Computed values

Formula	Symmetry	Theory	Result
La1 P1 Pd1	I4_1md	DFT (PBEsol)	volume of the unit cell 246.6 Å³; number of atoms in the cell 12; volume per atom 20.55 Å³
Bi1 Cs4 Cu2 P1	Amm2	DFT (r2SCAN)	unit-cell volume 599.8 Å³; number of atoms in the cell 16
WMoN2	P-3m1	r2SCAN+D3(BJ)	volume of the conventional unit cell 39.65 Å³; number of formula units Z 1
Rb2PbHg2Se4	C2/m	r2SCAN+rVV10	cell volume V 552.2 Å³; number of atoms in the cell 18
rock-salt NaBr	-	revPBE	cell volume (Z = 4) 235.3 Å³
Ca1 O6 Sr2 Te1	I4/m	DFT (r2SCAN)	volume of the conventional unit cell (20 atoms) 278.2 Å³; volume per atom 13.91 Å³
Br4 Cu1 In1	C2/m	optB88-vdW	conventional cell volume (12 atoms) 334.1 Å³; volume per atom 27.85 Å³
Al3 As1 P2	P3m1	r2SCAN+D3(BJ)	unit cell volume (Z = 1) 126.5 Å³
Al2 Ga1 N3	P3m1	MS-PBEl	conventional cell volume (Z = 1) 65.18 Å³
Nb2 Ni1	P6_3/mmc	hybrid DFT (HSE06)	conventional cell volume 92.43 Å³; number of atoms in the cell 6
Al1 B1 Cd1 O4	I-4	DFT (r2SCAN)	unit cell volume 158.3 Å³; number of formula units Z 2
Ag4 Bi1 Ca1	F-43m	DFT (PBEsol)	unit cell volume 497.3 Å³; number of atoms in the cell 24
Zr2Fe	I4/mcm	DFT (PBEsol)	unit cell volume (12 atoms) 215.6 Å³
Ba1 S2	I4/mmm	r2SCAN+D3(BJ)	unit cell volume (6 atoms) 167.7 Å³
Ag1 In1 Ni2	P6_3/mmc	SevenNet-0 (machine-learned potential)	volume of the conventional unit cell (Z = 2) 123.1 Å³
B2 Co1 Re2	P4/mbm	DFT (r2SCAN)	unit cell volume 98.92 Å³; number of atoms in the cell 10